Computed values

KCuHgCl5 [C2/c] | r2SCAN+U+rVV10 | cell volume (32 atoms): 841.9 Å³
RuGe [Pnma] | r2SCAN+rVV10 | volume of the conventional unit cell (8 atoms): 116.5 Å³
BaOsO4I [C2/m] | r2SCAN+rVV10 | cell volume V (28 atoms): 632.0 Å³
MoPd2Zn [I4/mmm] | r2SCAN | unit cell volume (8 atoms): 116.5 Å³
HZn2AsO5 [P-1] | LDA | cell volume V (Z = 2): 198.0 Å³
tetragonal Na3SbS4 [P-421c] | r2SCAN+rVV10 | conventional cell volume (16 atoms): 363.2 Å³
Gd3CmZr4O14 [R-3m] | r2SCAN | unit cell volume (hexagonal axes, 66 atoms): 893.0 Å³ | volume per atom: 13.53 Å³
Fe3Co2Al3 [R3m] | r2SCAN | conventional cell volume (hexagonal axes): 276.7 Å³ | number of formula units Z: 3
In4Hf3O12 [P-1] | HSE06 | volume of the unit cell (Z = 1): 232.9 Å³
Ga2AlAs3 [P3m1] | PBEsol | unit cell volume (6 atoms): 136.3 Å³
Cu3Pd3In2SnSb [Pm] | SevenNet-0 (machine-learned potential) | unit cell volume: 183.8 Å³ | number of atoms in the cell: 10 | volume per atom: 18.38 Å³
CaNbO3 [Pnma] | PBEsol | unit cell volume: 241.2 Å³ | number of atoms in the cell: 20
Sc2Mo2B3 [P-1] | PET-OMAD-S (machine-learned potential) | conventional cell volume: 97.15 Å³ | number of atoms in the cell: 7
Ni4Ga3Ge [R3] | r2SCAN | volume of the conventional unit cell (hexagonal axes): 294.7 Å³ | number of atoms in the cell: 24
K2NiF4-type Ba2ZrO4 | LDA | unit cell volume: 227.9 Å³ | number of formula units Z: 2
HfNb5Pd2 [Immm] | PBEsol | unit cell volume (Z = 2): 273.3 Å³
Bi2Sb2SeTe5 [Cm] | PBEsol | unit cell volume (20 atoms): 632.8 Å³
BeInAlSe2S2 [C2] | mBEEF | unit cell volume: 320.5 Å³ | number of atoms in the cell: 14 | volume per atom: 22.89 Å³
GaAl5P5Sb [P3m1] | mBEEF | unit cell volume: 260.7 Å³ | number of atoms in the cell: 12 | volume per atom: 21.73 Å³
In2Ga2AsSb3 [Pmm2] | PBEsol | cell volume: 239.6 Å³ | number of formula units Z: 1
Cu2ZnHfS4 [I-42m] | SevenNet-0 (machine-learned potential) | unit-cell volume: 323.4 Å³ | number of atoms in the cell: 16
GaInN2 [P3m1] | SevenNet-0+D3(BJ) (machine-learned potential) | conventional cell volume: 54.32 Å³ | number of formula units Z: 1 | volume per atom: 13.58 Å³
BiYO3 [R-3] | LDA | cell volume (hexagonal axes, 30 atoms): 442.7 Å³
Sr2GaO3H [I4mm] | r2SCAN | cell volume V: 190.9 Å³ | number of formula units Z: 2